compound; symmetry; case; theory; remark; result; experiment
trigonal PbGeSi4; P3m1; -; DFT (r2SCAN); -; "density 4.643 g/cm³; mean distance to the nearest neighbour 2.421 Å; lattice constant a 4.026 Å; lattice constant c 19.99 Å; mean distance from the Pb site to its 4 nearest neighbours 2.608 Å"; -
Y6AuSb2; P-62m; -; r2SCAN+rVV10; -; density 6.48 g/cm³; -
orthorhombic Ca3Co2O7; Cmc21; -; r2SCAN+U; -; "density 4.46 g/cm³; energy above competing phases 83 meV/atom"; -
niobium germanium carbide MAX phase; -; -; r2SCAN+rVV10; -; "density 7.88 g/cm³; energy above competing phases -6 meV/atom; cohesive energy 6.95 eV/atom; states at Fermi level 0.32 per eV per atom"; density = 7.7 g/cm³ (theoretical density from lattice parameters)
trigonal Hf3B5Bi; P-3m1; no spin; DFT (r2SCAN); -; "density 11.43 g/cm³; cohesive energy 6.72 eV/atom; states at Fermi level 0.139 per eV per atom"; -
CaTi0.875V0.125O3; Pnma; random solid solution; r2SCAN+U; -; "density 4.07 g/cm³; volume above Vegard's law 0.1 %"; -
tetragonal UMn4Al8; I4/mmm; -; DFT (r2SCAN); -; "density 5.52 g/cm³; energy above competing phases -7 meV/atom; cohesive energy 3.93 eV/atom; states at Fermi level 0.44 per eV per atom"; density = 5.6 g/cm³ (ThMn12 type, X-ray density)
amorphous tantalum niobium oxide (Ta0.9Nb0.1O2.5); -; -; r2SCAN+rVV10; a learned potential made the glass; "density 7.149 g/cm³; Young's modulus 92.620 GPa; mean coordination of the cations 5.655; mean bond length 1.959 Å; formation energy -3.008 eV/atom"; -
tetragonal CaRu2P2; I4/mmm; -; r2SCAN+rVV10; -; "density 6.35 g/cm³; energy above competing phases -155 meV/atom; cohesive energy 5.56 eV/atom; states at Fermi level 0.25 per eV per atom"; -
amorphous SnZnAlInOx (Sn:Zn:Al:In = 49:26:18:7); -; -; r2SCAN+rVV10; a learned potential made the glass; density 5.96 g/cm³; -
tetragonal LaBi2O4F; P4/mmm; -; DFT (r2SCAN); elastically unstable; density 7.99 g/cm³; -
trigonal WRe2C; P3m1; -; DFT (r2SCAN); -; "density 18.64 g/cm³; energy above competing phases 89 meV/atom; cohesive energy 7.67 eV/atom; states at Fermi level 0.47 per eV per atom"; -
CuGe3N4; Aea2; -; r2SCAN+rVV10; -; "density 5.93 g/cm³; energy above competing phases 123 meV/atom; cohesive energy 4.51 eV/atom"; -
monoclinic Lu3ScHf2C4; C2; -; DFT (r2SCAN); -; "density 9.878 g/cm³; mean distance to the nearest neighbour 2.326 Å; lattice constant a 5.875 Å; lattice constant b 10.16 Å; lattice constant c 5.875 Å; β of the conventional cell 110.9 °"; -
DyScSe3; Pnma; -; r2SCANh; -; "density 6.12 g/cm³; energy above competing phases 22 meV/atom"; -
monoclinic iron(II) molybdate; P2/c; -; r2SCAN+U; -; "density 5.36 g/cm³; energy above competing phases 10 meV/atom"; FeMoO4 (β (MnMoO4 type, monoclinic), C2/m): density = 4.368 g/cm³ (X-ray density)
triclinic Sc4Si; P-1; -; DFT (r2SCAN); -; "density 3.08 g/cm³; energy above competing phases 93 meV/atom; cohesive energy 4.49 eV/atom; states at Fermi level 0.67 per eV per atom"; -
trigonal Mg2Ga2Te2S3; P-3m1; -; r2SCAN+rVV10; -; "density 4.16 g/cm³; energy above competing phases 22 meV/atom; cohesive energy 3.69 eV/atom"; -
orthorhombic scandium tantalate; P21212; -; hybrid DFT (HSE06); -; "density 6.865 g/cm³; mean distance to the nearest neighbour 1.991 Å"; -
tetragonal MnNi2CuN; P4/mmm; -; DFT (r2SCAN); -; density 7.74 g/cm³; -
trigonal scandium tellurate; P321; -; DFT (r2SCAN); -; "density 4.88 g/cm³; energy above competing phases -77 meV/atom; cohesive energy 5.74 eV/atom"; -
β-hafnium; -; no spin; DFT (r2SCAN); -; "density 13.44 g/cm³; cohesive energy 6.22 eV/atom; states at Fermi level 1.782 per eV per atom"; "Hf (P63/mmc): cohesive energy = 619 kJ/mol (atomisation enthalpy); Hf (bcc, Im-3m): density = 12.61 g/cm³ (2273 K)"
tetragonal Y3Mg2Zn; P4/mmm; -; DFT (r2SCAN); -; density 4.06 g/cm³; -
amorphous Fe–Zr (87 at.% Fe and 13 at.% Zr); -; -; DFT (r2SCAN); a learned potential made the glass; "density 7.503 g/cm³; mean coordination 12.585; mean bond length 2.669 Å; formation energy 0.078 eV/atom"; -